We ran r²SCAN on RhAu4 (I4/m) and found that its calculated band gap is 0.00 eV.

When non-crystalline Si22.5Li11.6Y6O59.8 is calculated with r²SCAN+rVV10 (remark: a learned potential made the glass; this method failed its lab check; its conductivities tend to be low), the Allen-Feldman thermal conductivity (100 K) is 0.431 W/(m K), the Allen-Feldman thermal conductivity (150 K) is 0.602 W/(m K), the Allen-Feldman thermal conductivity (200 K) is 0.721 W/(m K), the Allen-Feldman thermal conductivity (250 K) is 0.807 W/(m K), the Allen-Feldman thermal conductivity (400 K) is 0.954 W/(m K) and the Allen-Feldman thermal conductivity (500 K) is 1.01 W/(m K).

We ran r²SCAN+SOC on conduction-band electrons in Sr2Ge3O8 (C2/m) and found that its Seebeck coefficient at 600 K (doping 1e+18 per cm³) is -460 μV/K, its Seebeck coefficient at 600 K (doping 1e+19 per cm³) is -266 μV/K and its Seebeck coefficient at 600 K (doping 1e+20 per cm³) is -102 μV/K.

When Hg2GeBi4 (I4/mmm) is calculated with r²SCAN+rVV10, the formation energy is 0.19 eV/atom.

When BaGa2Sn3 (P6/mmm) is calculated with SevenNet-0 (machine-learned potential), the shear modulus (Hill average) is 6.76 GPa, the Young's modulus (Hill average) is 19.12 GPa, the elastic constant C11 is 48.81 GPa, the elastic constant C12 is 35.29 GPa, the elastic constant C13 is 30.73 GPa and the elastic constant C33 is 48.26 GPa.

We ran GW (G0W0@r²SCAN) on lithium orthoniobate (Li3NbO4) (Pmn21) and found that its calculated least direct gap is 8.43 eV, its quasiparticle weight at valence top is 0.77, its quasiparticle weight at conduction bottom is 0.85, its calculated band gap with spin-orbit coupling is 8.19 eV and its calculated least direct gap with spin-orbit coupling is 8.41 eV.

We ran r²SCAN on VSb2 (C2/m) and found that its net magnetic moment is 0.00 μB/atom.

We ran r²SCAN on Hf4CNS2 (P-3m1) and found that its permittivity at 633 nm (ε1) is -2.5 and its permittivity at 633 nm (ε2) is 17.